| Formula | Space group | Theory | Remark | Result |
|---|---|---|---|---|
| Rb2MgHgF6 | Fm-3m | PET-MAD-S 1.6 (machine-learned potential) | - | conventional cell volume 629.5 Å³; number of formula units Z 4 |
| lead(II) oxide | Pmn21 | PET-OMat-S+D3(BJ) (machine-learned potential) | - | conventional cell volume 76.16 Å³; number of atoms in the cell 4; volume per atom 19.04 Å³ |
| NaLiPtBi | F-43m | r2SCAN | - | unit cell volume (Z = 4) 304.8 Å³; volume per atom 19.05 Å³ |
| Mn4TaNbO9 | P3c1 | r2SCAN | - | volume of the conventional unit cell (30 atoms) 350.3 Å³ |
| Pd2GaAl2 | P-3m1 | PBE | - | unit cell volume (Z = 1) 82.05 Å³ |
| Ti2PdZn | P4/mmm | PBEsol | - | volume of the conventional unit cell 60.41 Å³; number of formula units Z 1 |
| BaCaZn2 | P4/mmm | r2SCAN | - | unit cell volume 115.4 Å³; number of atoms in the cell 4 |
| TiLi | P4/nmm | PBEsol | doubtful | volume of the conventional unit cell 71.58 Å³; number of atoms in the cell 4 |
| HoCoFeCl7 | C2 | r2SCAN+U+rVV10 | - | unit cell volume (40 atoms) 903.2 Å³ |
| Pd3Ni | C2/c | PET-OMat-S (machine-learned potential) | - | cell volume (16 atoms) 228.9 Å³; volume per atom 14.31 Å³ |
| ZnAl3 | P-6m2 | HISS | - | unit cell volume 64.26 Å³; number of formula units Z 1 |
| LaMg2Au2Ge2 | R-3m | r2SCAN | - | unit-cell volume (hexagonal axes) 425.7 Å³; number of atoms in the cell 21 |
| Cs2Cu3ZrF12 | P21/m | r2SCAN+U | - | cell volume (Z = 2) 566.6 Å³; volume per atom 15.74 Å³ |
| YScGe2 | Pmc21 | PET-OMAD-S (machine-learned potential) | - | cell volume 162.9 Å³; number of atoms in the cell 8 |
| ZrPtSe3Te | P3m1 | HSE06+D3(BJ) | - | conventional cell volume 137.2 Å³; number of atoms in the cell 6 |
| ScAl2BN4 | P3m1 | PBE | - | volume of the conventional unit cell (Z = 1) 83.96 Å³; volume per atom 10.50 Å³ |
| SrTmCuTe3 | Cmcm | PBE | - | cell volume V 711.1 Å³; number of formula units Z 4; volume per atom 29.63 Å³ |
| SrTcO3 | Pm-3m | r2SCAN | - | unit cell volume 62.15 Å³; number of atoms in the cell 5 |
| CaMnO4H3 | P-1 | r2SCAN+U+rVV10 | - | cell volume (9 atoms) 83.16 Å³ |
| Mg2P3I | R-3m | r2SCAN | - | volume of the unit cell (hexagonal axes) 1192 Å³; number of atoms in the cell 36 |
| cubic europium(II) fluoride | - | HSE06 | - | unit cell volume 201.0 Å³; number of formula units Z 4 |
| Ta3W2Mo3 | Pmmm | EAM (force field) | - | cell volume (Z = 1) 131.7 Å³ |
| Y4Au4SiGe3 | Cm | PBEsol | - | volume of the unit cell 482.9 Å³; number of formula units Z 2; volume per atom 20.12 Å³ |
| HfVTa2Ge2 | I4mm | PBEsol | - | unit cell volume (12 atoms) 203.4 Å³ |
| ZrTiMo2Si4 | Pm | r2SCAN | - | volume of the conventional unit cell 120.8 Å³; number of formula units Z 1 |
| Hg3Cd2SeTe4 | Cm | r2SCAN | - | volume of the unit cell (20 atoms) 682.7 Å³; volume per atom 34.13 Å³ |
| Al2P2SnO8 | P-3 | rev-vdW-DF2 | - | cell volume V (13 atoms) 220.9 Å³; volume per atom 16.99 Å³ |
| schafarzikite (FeSb2O4) | - | vdW-DF-cx | - | cell volume V 415.8 Å³; number of formula units Z 4; volume per atom 14.85 Å³ |
| K3Co4As4 | I-43m | r2SCAN | - | unit cell volume 424.4 Å³; number of formula units Z 2; volume per atom 19.29 Å³ |
| Sn3S2Te4 | P3m1 | r2SCAN+D3(BJ) | - | cell volume (Z = 1) 262.4 Å³; volume per atom 29.16 Å³ |
| K2Pd3Se4S2 | C2/m | r2SCAN | - | unit cell volume (Z = 2) 517.4 Å³; volume per atom 23.52 Å³ |
| potassium tetrasilicate | P-1 | r2SCAN | - | conventional cell volume (30 atoms) 473.4 Å³ |